Simulation summary

compound; case; theory; remark; effective Hubbard U in charge state -1 [eV]
non-crystalline O₆₀Y₄₀; Au substituting for Y, mean over sites; DFT-HSE06; "this method failed its lab check; a learned potential made the glass"; -0.56
non-crystalline O₆₀Al₄₀; Ga substituting for Al, mean over sites; DFT-HSE06; "this method failed its lab check; a learned potential made the glass"; -1.40